Calculated properties

[DFT (PBEsol)] Ba2TlSbO6 (R-3): cell volume V (hexagonal axes, Z = 3) = 445.1 Å³
[DFT (r2SCAN)] Ba4PtGa2 (P-3m1): cell volume V = 296.5 Å³, number of formula units Z = 1, volume per atom = 42.36 Å³
[TPSS] Ni (Fm-3m): cell volume V = 41.97 Å³, number of atoms in the cell = 4, volume per atom = 10.49 Å³
[OFR2] Pb3S2Se (Immm): cell volume V = 320.9 Å³, number of formula units Z = 2
[DFT (r2SCAN)] V2SiS4 (Pmna): cell volume V = 226.7 Å³, number of formula units Z = 2, volume per atom = 16.19 Å³
[SevenNet-0 (machine-learned potential)] SrCoSi (P4/nmm) (remark: doubtful: it relaxed to a cell whose proportions differ from the given one's by over 8%): cell volume V = 131.3 Å³, number of formula units Z = 2, volume per atom = 21.88 Å³
[hybrid DFT (HSE06)] Ir3PtSn8 (Pm-3m): cell volume V (Z = 1) = 257.6 Å³
[N12] Hf4CN (I-4m2): cell volume V = 185.5 Å³, number of formula units Z = 2, volume per atom = 15.45 Å³
[DFT (r2SCAN)] Ga2AlP2As (I-4m2): cell volume V = 253.6 Å³, number of atoms in the cell = 12
[DFT (r2SCAN)] VWMn2 (P4/mmm): cell volume V (Z = 1) = 53.68 Å³
[hybrid DFT (HSE06)] LiBe2BO4 (Pmn21): cell volume V (16 atoms) = 111.4 Å³
[DFT (r2SCAN)] Ba2GeO4 (Pnma): cell volume V (Z = 4) = 474.5 Å³, volume per atom = 16.95 Å³
[PET-OMat-S (machine-learned potential)] Zr3Mn2Zn (P4/mmm): cell volume V (6 atoms) = 102.7 Å³
[r2SCAN+rVV10] V3Se5 (C2/m): cell volume V (Z = 4) = 646.1 Å³
[DFT (PBEsol)] SrAg2S2 (I4/mmm): cell volume V = 204.8 Å³, number of atoms in the cell = 10
[PET-OMat-S (machine-learned potential)] Cu5Fe (Cmmm): cell volume V = 142.5 Å³, number of formula units Z = 2, volume per atom = 11.88 Å³